Crystal; Space group; System; Functional; Calculated band gap including spin-orbit coupling [eV]
Sr2Y2Sn2O; I4/mmm; -; hybrid DFT (HSE06); 0.00
barium platinum nitride Ba6Pt2N; No. 14; -; DFT (r2SCAN); 0.00
GexTi1−xO2 (x = 0.381); No. 136; random alloy; hybrid DFT (HSE06); 3.26
La4Sb2TeS; No. 74; -; r2SCAN+rVV10; 0.00
palladium gold phosphide Pd8AuP2; No. 12; -; DFT (r2SCAN); 0.00
La4RhAsTe2; P2/m; -; r2SCAN+rVV10; 0.00
BiSn4Te5; I4/m; -; r2SCAN+rVV10; 0.00
GeSe1−xTex (x = 0.062); No. 62; random alloy; hybrid DFT (HSE06); 1.28
cerium hafnium oxide CeHf7O16; No. 2; -; hybrid DFT (HSE06); 3.74
La6Sb2PSe3; No. 12; -; r2SCAN+rVV10; 0.00
Ca6Sb3O2; No. 139; -; r2SCAN+rVV10; 0.00
NbNi2Ir; P4/mmm; -; DFT (r2SCAN); 0.00